Simulation summary

Task: estimate the DFT-r2SCAN result for trigonal Tl2PbCl6 in P-3m1.
Answer: volume of the unit cell 262.9 Å³ and number of formula units Z 1

Q: What does DFT-r2SCAN give for orthorhombic YNiIr2B2 in Cmmm?
A: The conventional cell volume (12 atoms) is 150.8 Å³ and the volume per atom is 12.57 Å³.

Task: estimate the DFT-HSE06 result for Be2Nb2O7 in P-1.
Answer: cell volume 253.2 Å³ and number of formula units Z 2

Q: What does r²SCAN+rVV10 give for RbSbS2 in P-1?
A: The cell volume V (16 atoms) is 468.5 Å³.

Q: What does DFT-r2SCAN give for tetragonal TaAg4 in I4/m?
A: The unit cell volume is 171.0 Å³ and the number of formula units Z is 2.

Task: estimate the PET-OMat-S (machine-learned potential) result for trigonal ordered Sc0.5Ga2.5BN4 in P3m1.
Answer: volume of the conventional unit cell (16 atoms) 171.1 Å³ and volume per atom 10.70 Å³

Task: estimate the PBE0 result for B2SO6 in P6/mcc.
Answer: unit cell volume (Z = 6) 789.5 Å³

Q: What does GAM give for tetragonal Pt4NiHg in P4/mmm?
A: The volume of the conventional unit cell is 95.87 Å³ and the number of formula units Z is 1.

Task: estimate the HSE06+D3 result for tetragonal Mg2TiSnAs4 in I-42m.
Answer: volume of the unit cell 404.5 Å³ and number of formula units Z 2

Task: estimate the WC result for PtSi in P213.
Answer: cell volume V 118.7 Å³ and number of atoms in the cell 8

Task: estimate the DFT-r2SCAN result for monoclinic ordered Mg0.5Zn0.5Se0.25S0.75 in C2.
Answer: unit cell volume 350.4 Å³ and number of atoms in the cell 16

Task: estimate the DFT-PBE result for tetragonal Sc2MnS4Cl2 in I4/mmm.
Answer: conventional cell volume 515.3 Å³ and number of atoms in the cell 18

Q: What does DFT-r2SCAN give for tetragonal Sc2Mg2Cd3Zn in P-4m2?
A: The volume of the unit cell is 160.6 Å³ and the number of formula units Z is 1.

Q: What does OFR2 give for tetragonal TiAgGa2 in P4/mmm?
A: The cell volume is 62.32 Å³, the number of atoms in the cell is 4 and the volume per atom is 15.58 Å³.

Q: What does DFT-PBE give for hexagonal Pd2Si in P6_3/mmc?
A: The volume of the conventional unit cell (6 atoms) is 86.59 Å³ and the volume per atom is 14.43 Å³.

Q: What does r²SCAN+rVV10 give for triclinic C18H13BrN2O in P-1?
A: The cell volume (Z = 2) is 707.7 Å³.